Simulation summary

| Formula | Symmetry | Functional | Result |
|---|---|---|---|
| TiZrCdCaO$_6$ | P4$_2$ | r2SCAN | conventional cell volume 478.8 Å³; number of formula units Z 4; volume per atom 11.97 Å³ |
| Ta$_2$HfC$_2$ | R$\bar{3}$m | r2SCAN | conventional cell volume (hexagonal axes) 198.9 Å³; number of formula units Z 3 |